Computed values

Task: estimate the r2SCAN result for hexagonal NbFeGe [P-62m, no. 189].
Answer: ⟨q_Bader⟩(Nb) 1.05 e, ⟨q_Bader⟩(Fe) 0.00 e and ⟨q_Bader⟩(Ge) -1.04 e

Q: What does HSE06 on a learned potential's paths give for V_Ba migration in double perovskite Ba2NiMoO6 (ion charge: 2, path: the easiest)?
A: The barrier height for migration is 3.96 eV.

Q: What does r2SCAN give for PuNi [Cmcm]?
A: The ρλ product along the least favorable axis is 12.1 ×10⁻¹⁶ Ω m² and the degree of transport spin polarisation is -38 %.

Task: estimate the r²SCAN+rVV10 result for a configurationally random alloy of CdxZn1−xSe (x = 0.257) [F-43m, no. 216].
Answer: formation energy from the elements -0.79 eV per atom

Q: What does HSE06 give for monoclinic Ba2PmAg5S6 [C2/m, no. 12] (remark: 4f levels left out)?
A: The theoretical smallest direct gap is 2.32 eV.

Q: What does r2SCAN give for tetragonal ordered Hf0.25Zr0.75O2 [I-42m, no. 121]?
A: The hole effective mass mh* in the (001) plane is 3.5 m_0 and the effective mass of holes in the c direction is 0.99 m_0.

Task: estimate the r2SCAN result for monoclinic BaSi2O5 (for T = 300 K).
Answer: wavenumber below which modes carry 90% of the heat in a polycrystal with 100 nm grains 616 cm⁻¹

Task: estimate the r2SCAN result for Rb2Ti(IO3)6 [R-3].
Answer: energy above the ground-state hull 0.0 meV/atom, E_coh per atom 3.31 eV per atom, ρ 4.83 g/cm³ and SOC-corrected formation energy -0.890 eV per atom

Task: estimate the MACE-MPA-0 (machine-learned potential) result for orthorhombic Ca8N2Bi2TeSe [Amm2, no. 38].
Answer: isotropic shear modulus μ (Hill approximation) 31.35 GPa, Hill Young's modulus EH 76.59 GPa, Voigt-Reuss-Hill Poisson ratio ν_VRH 0.222, polycrystalline longitudinal sound velocity 4.455 km/s, polycrystalline shear wave velocity 2.664 km/s and Debye temperature from elastic wave velocities 295.8 K

Task: estimate the r2SCAN result for the (112) surface of K4UO2(PO4)2 [P42/nmc].
Answer: surface formation energy 0.58 J m⁻²

Task: estimate the r2SCAN result for orthorhombic Ca2Zn3Ga5 [Ibam, no. 72].
Answer: 3d orbital population per Zn atom (occupied states) 9.9, occupied Zn 3d band centre relative to EF -7.64 eV, 4s orbital population per Ga atom (occupied states) 1.3, occupied Ga 4s band centre relative to EF -6.48 eV, 4p orbital population per Ga atom (occupied states) 2.8 and occupied Ga 4p band centre relative to EF -3.05 eV

Task: estimate the r²SCAN+rVV10 with HSE06 band edges result for Fm-3m PbSe(110) on P21/m ZrSe3(001).
Answer: VBM of PbSe relative to ZrSe3 1.01 eV and CBM of PbSe relative to ZrSe3 0.370 eV

Task: estimate the r2SCAN result for orthorhombic Eu4Ge4O11 [Cmm2, no. 35].
Answer: magnetic moment 1.40 Bohr magnetons per atom

Task: estimate the r²SCAN with HSE06 band edges result for Tm on Pd's site in Li2PdO2 [Immm] (remark: further charges may be stable; 4f levels left out).
Answer: donor level (0/+) above Ev 2.11 eV and donor ionization energy (0/+) 1.08 eV

Q: What does HSE06 give for cubic Mn2FeGa (-1% (001) biaxial strain)?
A: The theoretical electronic band gap is 0.00 eV.

Task: estimate the r2SCAN result for orthorhombic TaNb2Al9 [Fmmm, no. 69].
Answer: density of electronic states g(E) within roughly 0.4 eV on either side of the Fermi level 0.151 states/eV per atom